Calculated properties

Within r²SCAN+D3(BJ), AuGaSSe (No. 156) is found to have a conventional cell volume of 89.46 Å³ and a number of formula units Z of 1. Sn<sub>5</sub>STe<sub>4</sub> (No. 139) was studied in PET-MAD-S 1.6 (machine-learned potential), where its conventional cell volume (20 atoms) equals 622.1 Å³.